DFT results

At the DFT-r2SCAN level, monoclinic Mn$_3$Ca$_8$N$_8$ [C2/m] shows a ⟨V$_{Bader}$⟩(Ca) of 13.2 Å3, a ⟨V$_{Bader}$⟩(Mn) of 19.0 Å3 and a ⟨V$_{Bader}$⟩(N) of 17.9 Å3.

According to DFT-r2SCAN, Na2ZnCl4 [Pnma] has a ⟨V$_{Bader}$⟩(Na) of 9.4 Å3, a ⟨V$_{Bader}$⟩(Zn) of 12.7 Å3 and a ⟨V$_{Bader}$⟩(Cl) of 35.4 Å3.

At the r2SCAN+rVV10 level, orthorhombic Y$_4$SiTe$_3$ [Cmmm] shows a ⟨V$_{Bader}$⟩(Y) of 16.9 Å3, a ⟨V$_{Bader}$⟩(Si) of 35.9 Å3 and a ⟨V$_{Bader}$⟩(Te) of 40.6 Å3.

At the DFT-r2SCAN level, hexagonal RhZr$_3$Sc$_3$Te$_2$ [P$\bar{6}$2m] shows a ⟨V$_{Bader}$⟩(Sc) of 13.4 Å3, a ⟨V$_{Bader}$⟩(Zr) of 20.0 Å3, a ⟨V$_{Bader}$⟩(Rh) of 29.5 Å3 and a ⟨V$_{Bader}$⟩(Te) of 34.1 Å3.

According to DFT-r2SCAN, orthorhombic PdCa$_2$Si$_3$ [Fmmm] has a ⟨V$_{Bader}$⟩(Ca) of 13.9 Å3, a ⟨V$_{Bader}$⟩(Pd) of 26.3 Å3 and a ⟨V$_{Bader}$⟩(Si) of 23.5 Å3.

According to DFT-r2SCAN, monoclinic Zn$_2$PtMg$_8$ [C2/m] has a ⟨V$_{Bader}$⟩(Mg) of 8.0 Å3, a ⟨V$_{Bader}$⟩(Pt) of 55.8 Å3 and a ⟨V$_{Bader}$⟩(Zn) of 46.4 Å3.

According to r2SCAN+rVV10, orthorhombic SrRbCs$_2$Br$_5$ [Immm] has a ⟨V$_{Bader}$⟩(Cs) of 40.0 Å3, a ⟨V$_{Bader}$⟩(Rb) of 35.2 Å3, a ⟨V$_{Bader}$⟩(Sr) of 18.2 Å3 and a ⟨V$_{Bader}$⟩(Br) of 46.4 Å3.

At the r2SCAN+rVV10 level, monoclinic C$_4$H$_{14}$Cl$_4$N$_2$Pd [P2$_1$/c] shows a ⟨V$_{Bader}$⟩(N) of 12.6 Å3, a ⟨V$_{Bader}$⟩(H) of 4.6 Å3, a ⟨V$_{Bader}$⟩(Pd) of 16.9 Å3, a ⟨V$_{Bader}$⟩(C) of 8.1 Å3 and a ⟨V$_{Bader}$⟩(Cl) of 28.6 Å3.

According to DFT-r2SCAN, hexagonal Pb$_3$La$_5$Se [P6$_3$/mcm] has a ⟨V$_{Bader}$⟩(La) of 26.2 Å3, a ⟨V$_{Bader}$⟩(Pb) of 45.3 Å3 and a ⟨V$_{Bader}$⟩(Se) of 29.0 Å3.

At the r2SCAN+rVV10 level, orthorhombic V$_2$Cs$_4$O$_3$S$_4$ [Pnma] shows a ⟨V$_{Bader}$⟩(Cs) of 35.8 Å3, a ⟨V$_{Bader}$⟩(V) of 8.8 Å3, a ⟨V$_{Bader}$⟩(O) of 18.2 Å3 and a ⟨V$_{Bader}$⟩(S) of 34.7 Å3.

At the r2SCAN+rVV10 level, rhombohedral InBi$_3$Ag$_3$Se$_8$ [R$\bar{3}$m] shows a ⟨V$_{Bader}$⟩(Ag) of 18.8 Å3, a ⟨V$_{Bader}$⟩(Bi) of 23.4 Å3, a ⟨V$_{Bader}$⟩(In) of 16.8 Å3 and a ⟨V$_{Bader}$⟩(Se) of 28.8 Å3.

At the DFT-r2SCAN level, orthorhombic CuPtPd$_2$ [Cmcm] shows a ⟨V$_{Bader}$⟩(Pd) of 14.7 Å3, a ⟨V$_{Bader}$⟩(Pt) of 16.5 Å3 and a ⟨V$_{Bader}$⟩(Cu) of 11.1 Å3.

At the r2SCAN+rVV10 level, tetragonal Cs$_2$GeCl$_4$ [I4/mmm] shows a ⟨V$_{Bader}$⟩(Cs) of 38.4 Å3, a ⟨V$_{Bader}$⟩(Ge) of 15.6 Å3 and a ⟨V$_{Bader}$⟩(Cl) of 32.8 Å3.

According to DFT-r2SCAN, tetragonal Ni$_7$NbAs$_2$ [I4/mmm] has a ⟨V$_{Bader}$⟩(Nb) of 12.4 Å3, a ⟨V$_{Bader}$⟩(Ni) of 12.0 Å3 and a ⟨V$_{Bader}$⟩(As) of 15.8 Å3.

At the DFT-r2SCAN level, cubic IrMg$_3$Sr [Pm$\bar{3}$m] shows a ⟨V$_{Bader}$⟩(Sr) of 24.0 Å3, a ⟨V$_{Bader}$⟩(Mg) of 11.3 Å3 and a ⟨V$_{Bader}$⟩(Ir) of 71.7 Å3.

According to DFT-r2SCAN, orthorhombic Al$_5$CuRhLa [Imm2] has a ⟨V$_{Bader}$⟩(La) of 22.8 Å3, a ⟨V$_{Bader}$⟩(Rh) of 34.8 Å3, a ⟨V$_{Bader}$⟩(Cu) of 26.4 Å3 and a ⟨V$_{Bader}$⟩(Al) of 11.9 Å3.

According to r2SCAN+rVV10, triclinic Ir$_3$Bi$_{34}$Br$_{37}$ [P1] has a ⟨V$_{Bader}$⟩(Bi) of 30.3 Å3, a ⟨V$_{Bader}$⟩(Ir) of 24.7 Å3 and a ⟨V$_{Bader}$⟩(Br) of 35.5 Å3.

At the r2SCAN+rVV10 level, rhombohedral Pb$_7$PoBr$_{12}$ [R$\bar{3}$] shows a ⟨V$_{Bader}$⟩(Pb) of 26.0 Å3, a ⟨V$_{Bader}$⟩(Po) of 41.6 Å3 and a ⟨V$_{Bader}$⟩(Br) of 42.1 Å3.

According to r2SCAN+U, Sr3CoTa2O9 [P-3m1] has a ⟨V$_{Bader}$⟩(Sr) of 16.4 Å3, a ⟨V$_{Bader}$⟩(Co) of 8.5 Å3, a ⟨V$_{Bader}$⟩(Ta) of 8.7 Å3 and a ⟨V$_{Bader}$⟩(O) of 13.2 Å3.

According to r2SCAN+rVV10, C14H18N4O4 [P21/c] has a ⟨V$_{Bader}$⟩(C) of 8.8 Å3, a ⟨V$_{Bader}$⟩(H) of 4.9 Å3, a ⟨V$_{Bader}$⟩(O) of 17.2 Å3 and a ⟨V$_{Bader}$⟩(N) of 13.6 Å3.

According to DFT-r2SCAN, cubic Mn$_4$P$_6$N$_{12}$S [I$\bar{4}$3m] has a ⟨V$_{Bader}$⟩(Mn) of 12.4 Å3, a ⟨V$_{Bader}$⟩(P) of 3.4 Å3, a ⟨V$_{Bader}$⟩(N) of 15.4 Å3 and a ⟨V$_{Bader}$⟩(S) of 31.7 Å3.

According to DFT-r2SCAN, triclinic RuBaO$_4$F [P$\bar{1}$] has a ⟨V$_{Bader}$⟩(Ba) of 24.4 Å3, a ⟨V$_{Bader}$⟩(Ru) of 11.7 Å3, a ⟨V$_{Bader}$⟩(O) of 16.3 Å3 and a ⟨V$_{Bader}$⟩(F) of 14.7 Å3.

At the r2SCAN+rVV10 level, triclinic C$_8$H$_8$NO$_9$Pr [P$\bar{1}$] shows a ⟨V$_{Bader}$⟩(N) of 13.8 Å3, a ⟨V$_{Bader}$⟩(H) of 3.3 Å3, a ⟨V$_{Bader}$⟩(Pr) of 16.3 Å3, a ⟨V$_{Bader}$⟩(C) of 7.6 Å3 and a ⟨V$_{Bader}$⟩(O) of 15.2 Å3.

According to r2SCAN+U+rVV10, trigonal Mn$_2$NaRb$_3$Br$_9$ [P$\bar{3}$m1] has a ⟨V$_{Bader}$⟩(Rb) of 29.8 Å3, a ⟨V$_{Bader}$⟩(Na) of 8.5 Å3, a ⟨V$_{Bader}$⟩(Mn) of 11.3 Å3 and a ⟨V$_{Bader}$⟩(Br) of 37.4 Å3.

At the r2SCAN+U level, monoclinic VAl$_2$ZnO$_6$ [C2/c] shows a ⟨V$_{Bader}$⟩(Zn) of 10.3 Å3, a ⟨V$_{Bader}$⟩(Al) of 3.5 Å3, a ⟨V$_{Bader}$⟩(V) of 7.2 Å3 and a ⟨V$_{Bader}$⟩(O) of 14.0 Å3.

According to DFT-r2SCAN, GdRu2SiC [Cmcm] has a ⟨V$_{Bader}$⟩(Gd) of 15.8 Å3, a ⟨V$_{Bader}$⟩(Ru) of 17.2 Å3, a ⟨V$_{Bader}$⟩(Si) of 13.5 Å3 and a ⟨V$_{Bader}$⟩(C) of 11.9 Å3.

At the DFT-r2SCAN level, monoclinic Ag$_2$SrSiSe$_2$S$_2$ [C2] shows a ⟨V$_{Bader}$⟩(Ag) of 21.2 Å3, a ⟨V$_{Bader}$⟩(Sr) of 20.1 Å3, a ⟨V$_{Bader}$⟩(Si) of 6.8 Å3, a ⟨V$_{Bader}$⟩(Se) of 31.1 Å3 and a ⟨V$_{Bader}$⟩(S) of 28.5 Å3.

According to r2SCAN+rVV10, C17H17BrO5 [P21] has a ⟨V$_{Bader}$⟩(C) of 8.7 Å3, a ⟨V$_{Bader}$⟩(H) of 6.3 Å3, a ⟨V$_{Bader}$⟩(O) of 16.0 Å3 and a ⟨V$_{Bader}$⟩(Br) of 35.9 Å3.

At the r2SCAN+U level, trigonal PaCrSiO$_6$ [P$\bar{3}$1c] shows a ⟨V$_{Bader}$⟩(Cr) of 8.3 Å3, a ⟨V$_{Bader}$⟩(Pa) of 15.2 Å3, a ⟨V$_{Bader}$⟩(Si) of 2.6 Å3 and a ⟨V$_{Bader}$⟩(O) of 11.6 Å3.

According to r2SCAN+U, cubic PdNiRb$_2$Cl$_6$ [Fm$\bar{3}$m] has a ⟨V$_{Bader}$⟩(Rb) of 26.2 Å3, a ⟨V$_{Bader}$⟩(Ni) of 10.2 Å3, a ⟨V$_{Bader}$⟩(Pd) of 15.4 Å3 and a ⟨V$_{Bader}$⟩(Cl) of 27.0 Å3.

At the DFT-r2SCAN level, orthorhombic Am$_2$LiFrO$_4$ [Cmcm] shows a ⟨V$_{Bader}$⟩(Fr) of 33.3 Å3, a ⟨V$_{Bader}$⟩(Li) of 2.9 Å3, a ⟨V$_{Bader}$⟩(Am) of 18.8 Å3 and a ⟨V$_{Bader}$⟩(O) of 14.9 Å3.

At the r2SCAN+rVV10 level, monoclinic IrPt$_2$O$_6$ [C2/m] shows a ⟨V$_{Bader}$⟩(Pt) of 13.0 Å3, a ⟨V$_{Bader}$⟩(Ir) of 12.9 Å3 and a ⟨V$_{Bader}$⟩(O) of 11.0 Å3.